r2SCAN+D3(BJ) run on S10Sn3V2 (C2/m) finished: average distance from the S site to its 3 nearest neighbors = 2.493 angstrom